Simulation summary

Crystal & Space group & Theory & Sommerfeld coefficient [mJ/(mol K²)] \\
\hline
Cu4NaS4 & P-3m1, No. 164 & PBEsol with the coupling to phonons & 6.46 \\
NbH & Cccm & PBEsol with the coupling to phonons & 1.65 \\
CuZr4P & P4/mcc, No. 124 & PBEsol with the coupling to phonons & 20.45 \\
Sn2NaSb2 & R-3m, No. 166 & PBEsol with the coupling to phonons & 11.36 \\
SrIr2Si2 & I4/mmm & PBEsol with the coupling to phonons & 3.87 \\
Na2PtH3 & Immm & PBEsol with the coupling to phonons & 1.80 \\
AuRa & Pm-3m, No. 221 & PBEsol with the coupling to phonons & 6.64 \\
In2Mg & I4/mmm, No. 139 & PBEsol with the coupling to phonons & 4.98 \\
GaMoB & Cmcm, No. 63 & PBEsol with the coupling to phonons & 2.06 \\
YTe3 (yttrium tritelluride) & Cmcm, No. 63 & PBEsol with the coupling to phonons & 2.69 \\
Al2CaLi & R-3m, No. 166 & PBEsol with the coupling to phonons & 6.15 \\
Ba2RhGe & Amm2 & PBEsol with the coupling to phonons & 12.99 \\